Simulation summary

When MgGa4Sn (P-1) is calculated with DFT-r2SCAN, the 5p orbital population per Sn atom (occupied states) is 2.3 and the barycentre of the filled part of the Sn 5p band referenced to the Fermi energy is -3.21 eV.
We ran r2SCAN+SOC on a (010)-oriented surface of monoclinic BaPdIn (C2/m, monoclinic) (slab thickness = 9.5 Å) and found that its calculated energy gap is 0.00 eV.